Calculated properties

- (203)-oriented tetragonal Ba6SrBi3F8 surface (P4/mmm): r²SCAN+rVV10 (remark: perhaps lowered by a distortion) surface energy 0.64 J/m²
- (010)-oriented orthorhombic Au6Ag2Ge surface (Cmmm), film thickness 14.1 Å: DFT-LDA (remark: doubtful: it includes the strain energy of another functional's geometry) surface energy 1.41 J/m²